Calculations on the 119Sn Mössbauer spectrum of YIrSn (space group Pnma) with DFT-r2SCAN yield a Sn isomer shift δ (vs. CaSnO3 or SnO2) of 1.55 mm/s, a quadrupole splitting ΔEQ of Sn of -1.07 mm/s, a principal component of the electric field gradient at the tin site of 12.7 ×10²¹ V/m² and a η of the EFG at Sn of 0.33. Calculations on triclinic Tb2Co(SO4)2(TeO3)2 (space group P-1) with r2SCAN+U yield a principal component of the electric field gradient at the cobalt site of 10.4 ×10²¹ V/m², a η of the EFG at Co of 0.40, a modulus of the cobalt nuclear quadrupole coupling e²Qq/h of 106 MHz, a highest pure quadrupole resonance frequency of cobalt of 22.3 MHz, a principal component of the electric field gradient at the tellurium site of -49.1 ×10²¹ V/m² and a η of the EFG at Te of 0.13. Calculations on Mg2TaNi3Bi3 (space group Cc) with DFT-r2SCAN yield a b-axis hole effective mass of 0.55 m_e, a hole effective mass mh* at 10° to the [101] axis of 0.60 m_e and a hole effective mass mh* at 10° to the [10−1] axis of 0.68 m_e. With TM, we obtain for Mg3CdO4 (space group C2/m) a ΔHf of -2.4 eV/atom.